{"compound": "Mg3RhPd", "space_group": "Cmcm", "method": "r2SCAN", "energy above hull [meV/atom]": 7, "cohesive energy [eV/atom]": 3.48, "states at Fermi level [per eV per atom]": 0.26, "unenhanced Sommerfeld coefficient [mJ/(mol K²)]": 3.00, "density [g/cm³]": 5.71}
{"compound": "MgIr₄Sn₆", "space_group": "I-42m", "method": "r2SCAN", "energy above hull [meV/atom]": 23, "cohesive energy [eV/atom]": 4.83, "states at Fermi level [per eV per atom]": 0.18, "unenhanced Sommerfeld coefficient [mJ/(mol K²)]": 4.5, "density [g/cm³]": 10.76, "formation energy with spin-orbit coupling [eV/atom]": -0.288}
{"compound": "Mg₂Rh₅AgB₂", "space_group": "P4/mbm", "method": "r2SCAN", "energy above hull [meV/atom]": 21, "cohesive energy [eV/atom]": 5.03, "states at Fermi level [per eV per atom]": 0.38, "unenhanced Sommerfeld coefficient [mJ/(mol K²)]": 8.9, "density [g/cm³]": 8.64}
{"compound": "Rh₂AuZn₈", "space_group": "C2/m", "method": "r2SCAN", "energy above hull [meV/atom]": 51, "cohesive energy [eV/atom]": 2.65, "states at Fermi level [per eV per atom]": 0.22, "unenhanced Sommerfeld coefficient [mJ/(mol K²)]": 5.7, "density [g/cm³]": 9.84, "formation energy with spin-orbit coupling [eV/atom]": -0.286}
{"compound": "CaCu2Ga5", "space_group": "Immm", "method": "r2SCAN", "energy above hull [meV/atom]": 33, "cohesive energy [eV/atom]": 3.29, "states at Fermi level [per eV per atom]": 0.26, "unenhanced Sommerfeld coefficient [mJ/(mol K²)]": 4.80, "density [g/cm³]": 6.29}
{"compound": "TbCo₁₂B₆", "space_group": "R-3m", "method": "r2SCAN", "energy above hull [meV/atom]": 20, "states at Fermi level [per eV per atom]": 0.58, "unenhanced Sommerfeld coefficient [mJ/(mol K²)]": 25.8, "density [g/cm³]": 8.34, "net moment without 4f moments [μB per formula unit]": 9.57}
{"compound": "Hf₃PdAu₂Al₃", "space_group": "P-62m", "method": "r2SCAN", "energy above hull [meV/atom]": 0.0, "cohesive energy [eV/atom]": 5.26, "states at Fermi level [per eV per atom]": 0.27, "unenhanced Sommerfeld coefficient [mJ/(mol K²)]": 5.85, "density [g/cm³]": 11.56, "formation energy with spin-orbit coupling [eV/atom]": -0.756}
{"compound": "YCoIn₅", "space_group": "P4/mmm", "method": "r2SCAN", "energy above hull [meV/atom]": 1, "cohesive energy [eV/atom]": 3.28, "states at Fermi level [per eV per atom]": 0.32, "unenhanced Sommerfeld coefficient [mJ/(mol K²)]": 5.18, "density [g/cm³]": 7.79}
{"compound": "IrOCl₃", "space_group": "P4₂/mnm", "method": "r²SCAN+rVV10", "energy above hull [meV/atom]": 19, "cohesive energy [eV/atom]": 3.52, "states at Fermi level [per eV per atom]": 0.49, "unenhanced Sommerfeld coefficient [mJ/(mol K²)]": 5.80, "density [g/cm³]": 5.19, "formation energy with spin-orbit coupling [eV/atom]": -0.667}
{"compound": "Sc₂Ru₁₂P₇", "space_group": "P-6", "method": "r2SCAN", "energy above hull [meV/atom]": 0.0, "cohesive energy [eV/atom]": 5.90, "states at Fermi level [per eV per atom]": 0.48, "unenhanced Sommerfeld coefficient [mJ/(mol K²)]": 23.5, "density [g/cm³]": 8.68}
{"compound": "Al₃Ge", "space_group": "Pm-3m", "method": "r2SCAN", "energy above hull [meV/atom]": 170, "cohesive energy [eV/atom]": 3.49, "states at Fermi level [per eV per atom]": 0.36, "unenhanced Sommerfeld coefficient [mJ/(mol K²)]": 3.40, "density [g/cm³]": 3.86}
{"compound": "Ba₂Mg₃AlSn₄", "space_group": "P-4m2", "method": "r2SCAN", "energy above hull [meV/atom]": 37, "cohesive energy [eV/atom]": 3.09, "states at Fermi level [per eV per atom]": 0.19, "unenhanced Sommerfeld coefficient [mJ/(mol K²)]": 4.5, "density [g/cm³]": 4.91, "formation energy with spin-orbit coupling [eV/atom]": -0.503}